First-principles data

According to DFT (r2SCAN), CeCuMgS$_3$ [#11] has a magnetic moment of 1.00 μB/formula unit.
According to r2SCAN+rVV10, K2TaBr6 [P21/c] has a total magnetic moment of 1.00 μB/formula unit.
At the r2SCANh level, In$_2$GeS$_4$ [#12] shows a magnetic moment of 0.00 μB per formula unit.
At the DFT (r2SCAN) level, Ag$_4$CrO$_4$ [#63] (remark: another spin order may be lower) shows a total spin moment of 1.65 μB per formula unit.
At the DFT (r2SCAN) level, Ba3Sr2Ca4 [C2/m] shows a magnetic moment per formula unit of 1.03 μB.
According to DFT (r2SCAN), SrCdSn [#189] has a total magnetic moment of 0.00 μB per formula unit.
At the r2SCAN+U+rVV10 level, CrCl2 [P21/m] shows a net magnetic moment of 0.00 μB/formula unit.
At the DFT (r2SCAN) level, GdCo2P2 [I4/mmm] shows a total spin moment of 8.7 μB/formula unit.
According to DFT (r2SCAN), sinoite (disilicon dinitride oxide) has a net moment per formula unit of 0.00 μB.
According to r2SCAN+rVV10, K$_2$Mn$_3$S$_4$ [#49] (remark: the magnetic order is undecided) has a net moment of 0.35 μB per formula unit.
According to optB86b-vdW, NdSbTe$_4$ [#129] (remark: 4f moments left out) has a total magnetic moment per formula unit of 0.00 μB.
According to DFT (r2SCAN), double perovskite barium manganese tungstate [#225] (remark: other calculations of this phase find no net moment) has a magnetic moment of 5.0 μB per formula unit.
According to hybrid DFT (HSE06), Ca4MnO5 [R-3m] has a total spin moment of 0.00 μB/formula unit.
At the r2SCAN+U level, barium manganese tetrafluoride (BaMnF$_4$) [#36] shows a magnetic moment per formula unit of 0.00 μB.
At the r2SCAN+rVV10 level, Mg$_5$O(OH)$_8$ [#164] shows a net magnetic moment of 0.00 μB/formula unit.
According to DFT (r2SCAN), Ti$_5$CrSb$_2$ [#115] has a net moment per formula unit of 0.00 μB.
At the DFT (r2SCAN) level, Y$_2$Sc$_4$O$_9$ [#165] shows a total magnetic moment of 0.00 μB/formula unit.
According to DFT (r2SCAN), LaY$_3$Mn$_4$Si$_4$ [#99] has a net moment of 0.00 μB/formula unit.
According to DFT (r2SCAN), Re$_9$Cu$_3$Al$_8$ [#139] has a net magnetic moment per formula unit of 0.00 μB.
According to DFT (r2SCAN), Hf$_2$TaN$_3$ [#160] has a net magnetic moment of 0.00 μB per formula unit.
At the r2SCAN+rVV10 level, K2SbAsSe4 [C2] shows a net magnetic moment of 0.00 μB/formula unit.
At the DFT (r2SCAN) level, CuCrSnS$_4$ [#74] shows a net moment of 0.00 μB per formula unit.
At the DFT (r2SCAN) level, LaPu2N4 [Cmc21] shows a total magnetic moment of 7.0 μB/formula unit.
At the DFT (r2SCAN) level, NaSrV2F11 [I4/m] (remark: another spin order may be lower) shows a magnetic moment of 2.00 μB/formula unit.